{"formula": "Ca2SbN3", "sg": "C2/c", "xc": "HSEsol", "unit cell volume (24 atoms) [Å³]": 370.9}
{"formula": "tetragonal CaY2GaO", "sg": "P4/mmm", "xc": "mBEEF", "unit cell volume (5 atoms) [Å³]": 105.6}
{"formula": "tetragonal Co2PtPdSi2", "sg": "P-4m2", "xc": "MACE-MPA-0 (machine-learned potential)", "unit cell volume [Å³]": 83.31, "number of atoms in the cell": 6}
{"formula": "Cu2SiS3", "sg": "Cmc21", "xc": "HSE06", "unit cell volume [Å³]": 428.6, "number of atoms in the cell": 24}
{"formula": "L12 Fe3Ge", "xc": "r2SCAN+rVV10", "unit cell volume [Å³]": 48.64, "number of formula units Z": 1, "volume per atom [Å³]": 12.16}
{"formula": "rhombohedral PbHgSe2", "sg": "R3m", "xc": "r2SCAN+D3(BJ)", "unit cell volume (hexagonal axes, 12 atoms) [Å³]": 392.2}
{"formula": "Zr2GeTiO8", "sg": "I-4", "xc": "PET-MAD-S 1.6 (machine-learned potential)", "unit cell volume (Z = 2) [Å³]": 254.5, "volume per atom [Å³]": 10.60}
{"formula": "rhombohedral AgSn2As2", "sg": "R-3m", "xc": "PET-MAD-S 1.6 (machine-learned potential)", "unit cell volume (hexagonal axes, Z = 3) [Å³]": 357.2}
{"formula": "cubic BaBi2", "sg": "Fd-3m", "xc": "r2SCAN", "unit cell volume [Å³]": 879.1, "number of formula units Z": 8, "volume per atom [Å³]": 36.63}
{"formula": "ScB5N6", "sg": "P-6m2", "xc": "PBE+D3(BJ)", "unit cell volume [Å³]": 126.2, "number of atoms in the cell": 12}
{"formula": "monoclinic K5RbAu2Br4", "sg": "C2", "xc": "HSE06", "unit cell volume (24 atoms) [Å³]": 935.6, "volume per atom [Å³]": 38.98}
{"formula": "cubic TaRu3", "sg": "Pm-3m", "xc": "PET-OMAD-S (machine-learned potential)", "unit cell volume [Å³]": 57.13, "number of atoms in the cell": 4}
{"formula": "tetragonal LiRhPdSb", "sg": "P4/nmm", "xc": "r2SCAN", "unit cell volume [Å³]": 121.4, "number of atoms in the cell": 8}
{"formula": "monoclinic MgHgTeSe", "sg": "Cm", "xc": "PBEsol", "unit cell volume (16 atoms) [Å³]": 486.3, "volume per atom [Å³]": 30.39}
{"formula": "tetragonal Cs2AlH5", "sg": "P4/mmm", "xc": "r2SCAN", "unit cell volume (Z = 1) [Å³]": 159.2, "volume per atom [Å³]": 19.90}
{"formula": "Ba2PbSnH8", "sg": "P4mm", "xc": "PET-MAD-S 1.6+D3(BJ) (machine-learned potential)", "unit cell volume (Z = 1) [Å³]": 184.0}
{"formula": "monoclinic Zn2SO4", "sg": "P2/c", "xc": "rev-vdW-DF2", "unit cell volume (Z = 2) [Å³]": 197.4, "volume per atom [Å³]": 14.10}
{"formula": "trigonal ZrNiCuAl", "sg": "P-3m1", "xc": "PBEsol", "unit cell volume [Å³]": 117.2, "number of formula units Z": 2}
{"formula": "rhombohedral Au2InSn4", "sg": "R-3m", "xc": "HSE06", "unit cell volume (hexagonal axes) [Å³]": 540.7, "number of atoms in the cell": 21}
{"formula": "CrCoSiP", "sg": "P21", "xc": "r2SCAN", "unit cell volume [Å³]": 90.72, "number of formula units Z": 2}
{"formula": "cubic perovskite CsCaCl3", "sg": "Pm-3m", "xc": "SCAN", "unit cell volume [Å³]": 156.9, "number of formula units Z": 1}
{"formula": "hexagonal Ca3Pd2Ga3Ge", "sg": "P-62m", "xc": "PBEsol", "unit cell volume [Å³]": 179.6, "number of formula units Z": 1}
{"formula": "orthorhombic ordered PdGe0.5Si0.5", "sg": "Pmc21", "xc": "MACE-MPA-0 (machine-learned potential)", "unit cell volume [Å³]": 124.2, "number of atoms in the cell": 8}
{"formula": "cubic TaMnRu2", "sg": "Fm-3m", "xc": "r2SCAN", "unit cell volume [Å³]": 236.0, "number of atoms in the cell": 16}
{"formula": "cubic calcium titanate", "sg": "Pm-3m", "xc": "PBEsol", "unit cell volume (Z = 1) [Å³]": 56.67, "volume per atom [Å³]": 11.33}
{"formula": "monoclinic Mo7N8", "sg": "P2/m", "xc": "r2SCAN", "unit cell volume [Å³]": 156.2, "number of atoms in the cell": 15, "volume per atom [Å³]": 10.41}
{"formula": "tetragonal TaV2AuN", "sg": "P4/mmm", "xc": "r2SCAN", "unit cell volume (5 atoms) [Å³]": 68.40}
{"formula": "orthorhombic MnFe5Ga6", "sg": "Immm", "xc": "PBEsol", "remark": "not the ground state", "unit cell volume (Z = 2) [Å³]": 294.0, "volume per atom [Å³]": 12.25}
{"formula": "tellurium-I", "xc": "PBEsol", "unit cell volume (3 atoms) [Å³]": 95.23, "volume per atom [Å³]": 31.74}
{"formula": "cubic Mg2YAg", "sg": "F-43m", "xc": "rev-vdW-DF2", "unit cell volume [Å³]": 359.7, "number of formula units Z": 4, "volume per atom [Å³]": 22.48}
{"formula": "orthorhombic distrontium cuprate", "sg": "Immm", "xc": "SevenNet-0 (machine-learned potential)", "unit cell volume [Å³]": 178.9, "number of formula units Z": 2}
{"formula": "orthorhombic Ni2PdSe4", "sg": "Cmmm", "xc": "HSE06", "unit cell volume (Z = 2) [Å³]": 250.3}